With r2SCAN+rVV10, we obtain for a tetragonal LaOCl(001)/fcc Au(100) junction (remark: an idealized interface; this method failed its lab check) a high-frequency (clamped-ion) inverse interface capacitance of 2.8 m²/F and a clamped-ion equivalent oxide thickness change ΔEOT of 1.0 Å.